When orthorhombic AlCa11P9 (Iba2) is calculated with hybrid DFT (HSE06), the calculated Eg is 2.2 eV.
When As vacancy in ZnSiAsP (Cc) is calculated with r2SCAN with HSE06 band edges, the emission FWHM at 300 K for electron capture in charge state +1 is 0.26 eV.
We ran DFT (r2SCAN) on hexagonal C2ScV (P-6m2) and found that its net magnetization is 0.0 μB per atom.
When the (101) surface of MnB4 (Pnnm) (ending in B over B and Mn) is calculated with DFT (r2SCAN), the work function is 5.0 eV.